Simulation summary

Q: What does DFT (r2SCAN) give for the (221) surface plane of orthorhombic Sc3In5 [Cmmm] (remark: on (221), N next to Sc, H to In and Sc)?
A: The adsorption energy ΔE_ads of NH3 dissociated into neighboring fragments, calculated with r2SCAN is -1.54 eV.